{"formula": "(0 0 1) monoclinic BaWN3 surface", "sg": "C2/m", "case": "12.4 Å slab", "xc": "HSE06 hybrid DFT", "calculated electronic band gap [eV]": 2.18}
{"formula": "rhombohedral ScYS3", "sg": "R3c", "xc": "DFT (PBEsol)", "calculated E_g (direct) [eV]": 1.986}
{"formula": "tetragonal Pt7Ga2Sn", "sg": "I4/mmm", "xc": "r2SCAN meta-GGA", "unscreened Drude plasma energy [eV]": 3.47, "smallest eigenvalue of the unscreened plasma frequency tensor [eV]": 2.83, "lowest volume plasmon energy E_p [eV]": 21.33, "Q_LSP (−ε′/ε″) at 633 nm": 0.18, "solar energy absorption of an opaque layer [%]": 37, "visible light transmission (VLT) through a 10 nm film [%]": 18}
{"formula": "monoclinic lithium manganese hydroxysulfate", "sg": "P2_1/c", "xc": "r2SCAN+U", "Neel temperature [K]": 30, "T_MFA [K]": 72, "Curie-Weiss temperature θ_CW [K]": -68, "spin-wave bandwidth [meV]": 7.7, "largest spin-wave velocity [km s⁻¹]": 2.8}
{"formula": "cubic Laves phase dysprosium dialuminide", "xc": "r2SCAN meta-GGA", "resistivity ρ at 300 K [micro-ohm cm]": 38.0}
{"formula": "TiNi6Pd", "sg": "P4/mmm", "xc": "r2SCAN meta-GGA", "ρλ along the worst axis [×10⁻¹⁶ Ω m²]": 9.61, "spin polarization of the current [%]": 20}
{"formula": "Ca11Fe2N10", "sg": "Cm", "case": "at 600 K", "xc": "r2SCAN meta-GGA", "lattice heat conductivity [W m-1 K-1]": 1.7, "lattice thermal conductivity κ_pure of isotopically pure material [W m-1 K-1]": 1.7, "lattice thermal conductivity at a crystallite size of 100 nm [W m-1 K-1]": 1.5, "phonon thermal diffusivity D_ph [mm²/s]": 0.77, "volumetric heat capacity at constant volume [MJ/(m³ K)]": 2.24, "heat-capacity-weighted anharmonic linewidth (% of frequency)": 5.0}
{"formula": "Ca2LuRuO6", "sg": "P21/c", "xc": "r2SCAN meta-GGA", "Curie-Weiss temperature θ_CW [K]": -159}
{"formula": "Ti4InC2Bi", "sg": "P-6m2", "xc": "r2SCAN meta-GGA", "Ti 3d contribution to N(E_F) in states per eV per Ti atom": 0.62, "In 5s contribution to N(E_F) in states per eV per In atom": 0.022, "In 5p contribution to N(E_F) in states per eV per In atom": 0.10, "C 2p contribution to N(E_F) in states per eV per C atom": 0.032, "Bi 6s contribution to N(E_F) in states per eV per Bi atom": 0.024, "Bi 6p contribution to N(E_F) in states per eV per Bi atom": 0.31}
{"formula": "monoclinic Cu3Sc2AlO6", "sg": "C2/m", "xc": "DFT-LDA", "electron band mass [m₀]": 0.98}
{"formula": "monoclinic Ba9La2S12", "sg": "C2/m", "xc": "r2SCAN+rVV10", "bulk modulus B [GPa]": 46}
{"formula": "orthorhombic Ba4Ir3O10", "sg": "Cmce", "xc": "r2SCAN meta-GGA", "formation energy from the elements [eV per atom]": -1.97}
{"formula": "W2RuCu", "sg": "P4/mmm", "xc": "r2SCAN-L", "formation energy from the elements [eV per atom]": 0.21}
{"formula": "bixbyite In2O3", "sg": "Ia-3", "case": "vacancy of In next to interstitial F", "xc": "HSE06 hybrid DFT", "remark": "v_In–F_i(0) can rearrange into a lower defect; the host may rearrange around v_In–F_i(0); v_In–F_i(-2) can rearrange into a lower defect; the host may rearrange around v_In–F_i(-2); v_In–F_i can rearrange into a lower defect", "(0/2-) CTL above the VBM [eV]": 1.90, "(0/2-) CTL below the CBM [eV]": 0.70}
{"formula": "CuAu-I ordered InGaAs2", "sg": "P-4m2", "case": "temperature: 300", "xc": "HSE06 hybrid DFT", "largest principal value of the lattice thermal conductivity tensor at room temperature (HSE06, phonon BTE) [W m-1 K-1]": 23.32, "direction-averaged LTC in the isotopically pure limit at room temperature (phonon BTE at the HSE06 level) [W m-1 K-1]": 22.29, "4ph share of the total scattering rate of heat-carrying phonons at room temperature (HSE06 phonon BTE) [%]": 11.0, "MFP below which phonons contribute 50% of κ_lat at room temperature (HSE06, BTE) [nm]": 240.6, "lattice thermal conductivity along the a axis at room temperature from the Boltzmann transport equation with HSE06 [W m-1 K-1]": 23.32, "bb component of the lattice thermal conductivity tensor at room temperature (BTE with HSE06 force constants) [W m-1 K-1]": 23.32, "observed": "In0.5Ga0.5As (alloy, F-43m): thermal conductivity 0.05 W/(cm K) (polycrystal, lattice part, minimum of the alloy series)"}
{"formula": "scheelite strontium tungstate", "sg": "I4_1/a", "case": "mobile holes (h⁺)", "xc": "HSE06 + spin-orbit coupling", "Seebeck coefficient α for a doping density of 1e+18/cm³ at room temperature [μV K⁻¹]": 687, "Seebeck coefficient α for a doping density of 1e+19/cm³ at room temperature [μV K⁻¹]": 489, "Seebeck coefficient α for a doping density of 1e+20/cm³ at room temperature [μV K⁻¹]": 300, "Seebeck coefficient α for a doping density of 1e+21/cm³ at room temperature [μV K⁻¹]": 153}
{"formula": "rhombohedral Be2Cd3STe4", "sg": "R3m", "xc": "r2SCAN meta-GGA", "electron band mass [m₀]": 0.19}
{"formula": "trigonal Ba4PtTi3O12", "sg": "P3m1", "xc": "r2SCAN meta-GGA", "electron eff. mass (ab plane) [m₀]": 2.0}
{"formula": "CaCu2As2", "sg": "P-3m1", "xc": "DFT-LDA", "density of states N(E) averaged over approximately E_F ± 0.2 eV [states/eV per atom]": 0.592}
{"formula": "CaY2Mg5", "sg": "I4/mmm", "xc": "r2SCAN meta-GGA", "volume dependence of the magnetic moment, ∂ln m/∂ln V": 0.89}
{"formula": "(1 1 4) tetragonal Ti2NbAl5 surface", "sg": "I4/mmm", "xc": "r2SCAN meta-GGA", "γ_surf [J m-2]": 1.60}
{"formula": "tetragonal NaLiCaZrF8", "sg": "I-4", "xc": "r2SCAN+U, scaled to measurement", "E_em(Mn²⁺) from r²SCAN+U [eV]": 2.59}
{"formula": "(01-12) rhombohedral Tm2Rh3Ge surface", "sg": "R-3m", "case": "alt. termination", "xc": "r2SCAN meta-GGA", "work function [eV]": 3.84}
{"formula": "tetragonal TaWN", "sg": "P4/nmm", "xc": "SevenNet-0 (machine-learned potential)", "cell volume per atom [Å3/atom]": 12.6}